| Formula | Space group | Theory | Remark | Result |
|---|---|---|---|---|
| ScTiTaNbCN3 | P3m1, no. 156 | DFT-r2SCAN | - | volume of the conventional unit cell (Z = 1) 84.32 Å³; volume per atom 10.54 Å³ |
| Ni2IrGa | P4/mmm, no. 123 | DFT-r2SCAN | - | unit cell volume (4 atoms) 49.00 Å³ |
| MgCdSe2 | I-42d | DFT-PBEsol | - | unit cell volume 434.2 Å³; number of formula units Z 4 |
| rock-salt InSb | Fm-3m | DFT-PBEsol | - | unit cell volume (Z = 4) 219.2 Å³ |
| Ca2MoN3 | C2/m, no. 12 | DFT-PBE | - | unit cell volume 403.2 Å³; number of formula units Z 4; volume per atom 16.80 Å³ |
| ordered BaGe1.5Si0.5 | R32, no. 155 | r2SCAN+rVV10 | - | unit cell volume (hexagonal axes) 967.7 Å³; number of atoms in the cell 36 |
| zincblende cadmium(II) sulfide | F-43m, no. 216 | Stillinger-Weber (force field) | - | unit cell volume (8 atoms) 198.7 Å³ |
| Ba3Mg3Pd3ZnCd2 | Cm, no. 8 | MACE-MPA-0 (machine-learned potential) | - | unit cell volume 684.3 Å³; number of atoms in the cell 24 |
| Cr3Ge | Fm-3m | DFT-PBEsol | doubtful | cell volume V (16 atoms) 190.7 Å³ |
| AcVO4 | Pna2_1, no. 33 | DFT-r2SCAN | - | volume of the unit cell (Z = 4) 343.9 Å³; volume per atom 14.33 Å³ |
| Zr2TaSnSe8 | Pm, no. 6 | rVV10 | - | unit cell volume (12 atoms) 311.3 Å³ |
| Nb2ZnAl3 | R-3m, no. 166 | DFT-HSE06 | - | unit cell volume (hexagonal axes) 276.9 Å³; number of formula units Z 3 |
| MoCuAl4 | P4/mmm, no. 123 | DFT-r2SCAN | - | conventional cell volume (Z = 1) 102.1 Å³ |
| AlRu | R-3m, no. 166 | DFT-PBE | - | volume of the conventional unit cell (hexagonal axes) 85.50 Å³; number of atoms in the cell 6 |
| Hf4CN | I4_1md, no. 109 | DFT-r2SCAN | - | conventional cell volume 379.6 Å³; number of formula units Z 4; volume per atom 15.82 Å³ |
| CaMn16O32 | Pm | r2SCAN+U | - | volume of the unit cell (49 atoms) 542.4 Å³ |
| BaSrCa2As2O | I4mm, no. 107 | DFT-PBEsol | - | conventional cell volume 352.0 Å³; number of atoms in the cell 14 |
| lithium cyanide | Pnma, no. 62 | DFT-PBEsol | - | cell volume V 211.2 Å³; number of formula units Z 4 |
| TaO2At | Cmcm, no. 63 | rVV10 | - | unit cell volume (16 atoms) 325.6 Å³; volume per atom 20.35 Å³ |
| HfTa2Cu | P4/mmm, no. 123 | BEEF-vdW | - | cell volume V (Z = 1) 71.06 Å³ |
| α-quartz GeO2 | P3121 | PET-OMAD-S (machine-learned potential) | - | unit cell volume (9 atoms) 122.4 Å³ |
| epsilon-AuSn2 | - | DFT-r2SCAN | - | unit cell volume 592.5 Å³; number of atoms in the cell 24; volume per atom 24.69 Å³ |
| In2AsSb | P3m1 | DFT-r2SCAN | - | cell volume 127.3 Å³; number of formula units Z 1 |
| ordered Ba1.5Sr1.5Au2 | Amm2, no. 38 | DFT-r2SCAN | - | conventional cell volume 700.4 Å³; number of atoms in the cell 20 |